First-principles data

When TlPb2InSe4 [Cmcm] is calculated with r2SCAN+rVV10, the total magnetic moment is 0.00 μB/formula unit.

We ran r2SCAN meta-GGA on BaTbFe2O5 [Pmma] (remark: 4f moments left out) and found that its total magnetic moment is 0.00 μB/formula unit.

We ran DFT (PBEsol) on Ta3VTe8 [P3m1] (remark: another spin order may be lower) and found that its total magnetic moment is 0.71 μB/formula unit.

We ran r2SCAN+U+rVV10 on CsMn4NCl6 [Pm] and found that its total magnetic moment is 0.00 μB/formula unit.

We ran r2SCAN+rVV10 on ZnGaPbSb3 [Imm2] and found that its total magnetic moment is 0.00 μB/formula unit.

When MnFeGe4 [I422] is calculated with DFT (PBE) (remark: another spin order may be lower), the total magnetic moment is 2.49 μB/formula unit.

We ran r2SCAN meta-GGA on Hf3BC2 [Cmcm] and found that its total magnetic moment is 0.00 μB/formula unit.

We ran r2SCAN+rVV10 on LiSbO3 [R-3] and found that its total magnetic moment is 0.00 μB/formula unit.

We ran r2SCAN+rVV10 on BaCaBr4 [P2/c] and found that its total magnetic moment is 0.00 μB/formula unit.

When TiMnPt6 [P4/mmm] is calculated with r2SCAN meta-GGA, the total magnetic moment is 4.97 μB/formula unit.

We ran optB86b-vdW on MnIr2Al3 [P4/mmm] (remark: other calculations of this phase find no net moment) and found that its total magnetic moment is 1.56 μB/formula unit.

We ran r2SCAN meta-GGA on CsAsTeO6 [P312] and found that its total magnetic moment is 0.00 μB/formula unit.